PBEsol gives GaN (gallium(III) nitride) an algebraically smallest principal piezoelectric strain constant under a polar-axis field of -1.46 pC/N, a max. thickness-shear k² of 2.1 %, a maximum effective transverse piezoelectric coefficient e$_{31}$,f of 0.63 C/m2 and a max. harvester FoM e$_{31}$,f²/ε of 3.9 GPa.